DFT results

Calculations on MgBeSi2P4 in I-4 with derived from diffusion Monte Carlo on cohesion (with LDA's fixed nodes) and from the RPA on formation and cohesion (on r2SCAN's orbitals) yield a cohesive-energy deficit in the random-phase approximation (RPA) of 0.09 eV atom⁻¹.